crystal & space group & case & theory & remark & result \\
\hline
Cs5CuP2 & P63/mmc, hexagonal & - & r²SCAN+rVV10 & - & VB1–VB2 splitting 0.00 eV \\
ZrRu3C & R-3m, rhombohedral & - & r2SCAN & - & calculated band gap 0.00 eV \\
Ba2Pd6SiB & R-3m & - & r2SCAN & - & Pd quadrupolar coupling magnitude 136 MHz; highest Pd NQR frequency 40.7 MHz; electric field gradient (EFG) V_zz at silicon nuclei -5.18 ×10²¹ V/m²; EFG asymmetry parameter η at the Si site 0.00; electric field gradient (EFG) V_zz at boron nuclei 0.33 ×10²¹ V/m²; EFG asymmetry parameter η at the B site 0.00 \\
SrAl2O(BO3)2 & P-6, hexagonal & - & r2SCAN & - & total (electronic + ionic) dielectric constant 5.3 \\
ScAl3N4(010) [Cm] [wurtzite (11-20)]/MgAl2Se4(0001) [R-3m] & - & - & r²SCAN+rVV10 & - & work of separation (WoS) 0.31 J/m2; minimum interfacial distance 2.99 Å; interface dipole 0.11 eV \\
Sr3Pt7Ag2 & R-3m & - & r2SCAN & - & absorptive part ε_2 of the interband dielectric function averaged from 800 to 2500 nm 30 \\
LaPd6ThS8 & Pm-3, cubic & - & PBEsol & - & volume per atom 18.6 Å³ per atom \\
NiB4 & R-3m, rhombohedral & (0001)-plane biaxial strain: -2% & SG4 & - & volume per atom 7.0 Å³ per atom \\
Cu2Pt3 & P-3m1, trigonal & - & r2SCAN & - & volume per atom 14.9 Å³ per atom \\
CuZn2Au3Si2Te8 & P2, monoclinic & - & HSE06 & - & volume per atom 39.6 Å³ per atom \\
ordered Mg0.5Zn0.5Lu & P4/mmm, tetragonal & same cell size and shape as MgLa2Zn & PBEsol+SOC & - & near-Fermi-level density of states (DOS, window half-width ≈ 0.2 eV) 0.922 states/eV per atom; Fermi velocity averaged over the Fermi surface 2.995 10⁵ m/s \\
YCrS3 & Pnma, orthorhombic & - & r2SCAN & - & elastic modulus c11 180 GPa; elastic modulus c12 61.0 GPa; elastic modulus c13 73.6 GPa; elastic modulus c22 157 GPa; elastic modulus c23 47.7 GPa; elastic modulus c33 130 GPa \\
(001)-oriented Na3LiP2O7 surface & C2221, orthorhombic & terminated by half a plane of Na, with O beneath & r2SCAN & - & specific surface energy 0.49 J/m2 \\
C14H24Ge2 & C2/m, monoclinic & P = 4 GPa & sX-LDA & - & calculated smallest direct gap 4.990 eV \\
CdAl2Te3Se & P1, triclinic & - & HSE06 & - & calculated band gap 2.57 eV \\
LaYCo6 & R3m, rhombohedral & - & r2SCAN & - & plasma frequency ω_p 2.61 eV; v_F,rms 2.22 ×10⁵ m/s; bulk resistivity × electron mean free path 19.9 ×10⁻¹⁶ Ω m²; min. plasma freq. 2.47 eV; Drude plasma energy (maximum over directions) 2.68 eV; resistivity–mean free path product along the best axis 17.3 ×10⁻¹⁶ Ω m² \\
La4Sn2O & P21/m, monoclinic & - & r2SCAN & - & shear modulus μ 22.7 GPa; tensile modulus 58.8 GPa; Poisson ratio 0.30; density ρ 6.28 g cm⁻³; K 46.8 GPa; A^U 1.4 \\
ScCo4Sn & F-43m, cubic & - & r2SCAN & - & smallest cobalt–cobalt separation d_min 2.43 Å; nearest-neighbour Sc–Co distance 2.87 Å; nearest-neighbour Co–Sn distance 2.88 Å \\
VMo2 & C2/m, monoclinic & - & SevenNet-0 (machine-learned potential) & - & lowest zone-centre optic mode frequency (negative when imaginary) 112.7 cm^-1 \\
LaRuGe2 & Pnma, orthorhombic & - & r2SCAN & - & interband imaginary permittivity ε″ at 0.5 eV 44; interband imaginary permittivity ε″ at 0.75 eV 44; interband imaginary permittivity ε″ at 1 eV 41; interband imaginary permittivity ε″ at 1.25 eV 28; interband imaginary permittivity ε″ at 1.5 eV 23; interband imaginary permittivity ε″ at 2 eV 18 \\
La3Cu4Zn7 & C2/m & neutral La vacancy (site 1 of 2), 28-atom cell & r²SCAN+SOC & - & near-Fermi-level density of states (DOS, window half-width ≈ 0.4 eV) 0.505 states/eV per atom \\
LaSbF8 & P21/m & holes & r²SCAN+SOC & The holes are so heavy that they may hop rather than move in bands, which the calculation assumes & (PF/τ)_max (300 K) 4.2 ×10¹⁰ W/(m K² s); (PF/τ)_max (600 K) 3.4 ×10¹⁰ W/(m K² s); (PF/τ)_max (900 K) 3.3 ×10¹⁰ W/(m K² s) \\
Sc2S & P63mc & at 3 GPa & PBEsol & - & near-Fermi-level density of states (DOS, window half-width ≈ 0.2 eV) 0.824 states/eV per atom \\
CaAuSi & Imm2, orthorhombic & - & r2SCAN & - & elastic modulus c44 49.4 GPa; elastic modulus c55 64.7 GPa; elastic modulus c66 43.3 GPa \\
(01-12)-oriented Bi6O8S surface & R-3, rhombohedral & BiO-terminated, with O beneath, from the bulk band edges & HSE06 & - & surface electron affinity χ 2.26 eV \\
NbSiO4 & I41/amd, tetragonal & at T = 600 K & r2SCAN & - & phononic part of the thermal conductivity 10 W/(m K); isotopically pure lattice thermal conductivity 10 W/(m K); lattice thermal conductivity at a grain size of 100 nm 7.6 W/(m K); lattice thermal diffusivity α_L 2.9 mm²/s; C_V 3.39 MJ/(m³ K); heat-capacity-weighted phonon–phonon linewidth in per cent of frequency 2.3 \\
TaPt & Pmma & - & HSE06 & without LO-TO splitting & ω_max(Γ) 180 cm^-1 \\
Cu2TiSe3 & C2/m & N on Se's site, site 4i at 0.09 0 0.84 & HSE06 & - & (0/-) CTL above the VBM 0.03 eV; (0/-) CTL below the CBM 0.81 eV \\
YCrTiO6 & Cc, monoclinic & - & r²SCAN+U & - & net magnetization 0.11 μ_B/atom \\
KTb(SeO4)2 & P-3, trigonal & - & r²SCAN shifted to the HSE06 gap & 4f levels left out & optical absorption edge at 1 μm⁻¹ (direct transitions only) 6.58 eV; calculated offset of the absorption onset above the band gap 0.53 eV; optical absorption edge at 10 μm⁻¹ (direct transitions only) 7.08 eV; direct optical absorption coefficient α at λ = 589 nm 0.00 per μm; ideal PCE at 0.5 μm absorber thickness (direct transitions only) 0.0 % \\
Ca4N2HBr & R-3m, rhombohedral & - & r2SCAN & - & volume per atom 18.1 Å³ per atom \\
RbBa(CO3)F & P-6m2, hexagonal & - & r2SCAN & - & n-type DOS effective mass 0.59 m₀; effective density of states in the conduction band at 300 K 1.1e+19 cm^-3; energy offset of the second conduction band from the first 2.03 eV; m_h* 6.0 m₀; effective hole mass for density of states calculations 9.8 m₀; 300 K effective density of valence-band states N_V 7.7e+20 cm^-3 \\